First-principles data

| formula | space group | theory | remark | result |
|---|---|---|---|---|
| CsTlBeBr4 | P21/m, no. 11 | r2SCAN+rVV10 | - | unit cell volume 447.2 Å³; number of atoms in the cell 14 |
| MgZrAu | P4/nmm, no. 129 | hybrid DFT (HSE06) | - | conventional cell volume (6 atoms) 121.6 Å³ |
| Rb2ZrCl4Br2 | I4/m | hybrid DFT (HSE06) | - | unit cell volume (18 atoms) 598.7 Å³ |
| ordered Mg0.5Zn0.5TlF3 | Fm-3m, no. 225 | AM05+U | - | conventional cell volume 541.3 Å³; number of atoms in the cell 40; volume per atom 13.53 Å³ |
| half-Heusler TaCoSn | F-43m, no. 216 | DFT-LDA | - | unit-cell volume 199.2 Å³; number of formula units Z 4 |
| α-alumina | - | DFT (PBEsol) | - | volume of the conventional unit cell (hexagonal axes, Z = 6) 257.5 Å³; volume per atom 8.583 Å³ |
| γ-Ge3N4 | Fd-3m | DFT (PBE) | - | volume of the conventional unit cell (Z = 8) 574.7 Å³; volume per atom 10.26 Å³ |
| ordered Zr0.5Ti0.5Co2 | F-43m, no. 216 | hybrid DFT (HSE06) | - | cell volume (24 atoms) 298.7 Å³ |
| strontium lithium nitridoaluminate (LiSrAl3N4) | P-1, no. 2 | optB88-vdW | - | unit-cell volume 418.0 Å³; number of atoms in the cell 36 |
| NiCu5 | Amm2, no. 38 | EAM (force field) | - | unit cell volume (12 atoms) 142.0 Å³ |
| V8CrMo | C2/m, no. 12 | hybrid DFT (HSE06) | doubtful: it relaxed to a cell whose proportions differ from the given one's by over 8% | conventional cell volume 261.8 Å³; number of atoms in the cell 20 |
| B2 TiRu | Pm-3m, no. 221 | SevenNet-0 (machine-learned potential) | - | cell volume (2 atoms) 29.38 Å³ |
| MoIr3Al2 | P4/mmm, no. 123 | DFT (PBEsol) | - | cell volume (Z = 1) 82.46 Å³; volume per atom 13.74 Å³ |
| Ag2PdH4 | I4/mmm, no. 139 | DFT (r2SCAN) | - | cell volume (Z = 2) 149.7 Å³ |
| Rh2FeSn | I4/mmm | revPBE+D3 | - | unit-cell volume 116.7 Å³; number of formula units Z 2 |
| Ga2AlN2P | Imm2, no. 44 | DFT (PBEsol) | - | volume of the conventional unit cell 164.2 Å³; number of atoms in the cell 12 |
| Cs3KAu4 | Im-3m, no. 229 | DFT (PBEsol) | - | volume of the unit cell 555.4 Å³; number of formula units Z 2 |
| U4C3As2 | C2/m, no. 12 | DFT (r2SCAN) | - | cell volume 336.1 Å³; number of atoms in the cell 18 |
| tin tetrachloride (SnCl4) | P2/c, no. 13 | PBE+D3(BJ) | - | volume of the unit cell 272.1 Å³; number of atoms in the cell 10 |
| TiHfSe2Te2 | Pm | optB88-vdW | - | volume of the conventional unit cell 162.9 Å³; number of formula units Z 1 |
| Sc4Se5 | C2/m | r2SCAN+rVV10 | - | volume of the conventional unit cell 2379 Å³; number of formula units Z 12 |
| SrNbO3 | R-3c, no. 167 | DFT-LDA | - | conventional cell volume (hexagonal axes) 377.2 Å³; number of formula units Z 6 |
| ordered Mg0.75Cd0.25 | P63/mmc, no. 194 | RPBE | - | unit cell volume (8 atoms) 182.4 Å³; volume per atom 22.80 Å³ |
| Mg3Sn2Te5 | C2/m, no. 12 | PET-OMAD-S (machine-learned potential) | - | volume of the conventional unit cell (20 atoms) 556.8 Å³ |